Simulation summary

With Boltzmann equation in r2SCAN+U, we obtain for TiNiLa₂O₆ (space group P2₁/c) (remark: without scattering by spins) a maximum-to-minimum directional phonon thermal conductivity ratio at room temperature from r²SCAN+U of 1.2, a smallest eigenvalue of the κ_lat tensor (r2SCAN+U, T = 300 K) of 3.75 W/m·K and a r2SCAN+U BTE lattice thermal conductivity κ_lat at room temperature, averaged over x, y and z of 4.21 W/m·K.

With Boltzmann equation in r2SCAN+U, we obtain for popovite (Cu₅O₁₀As₂) (remark: without scattering by spins) a maximum-to-minimum directional phonon thermal conductivity ratio at room temperature from r²SCAN+U of 2.7, a smallest eigenvalue of the κ_lat tensor (r2SCAN+U, T = 300 K) of 1.53 W/m·K and a r2SCAN+U BTE lattice thermal conductivity κ_lat at room temperature, averaged over x, y and z of 2.77 W/m·K.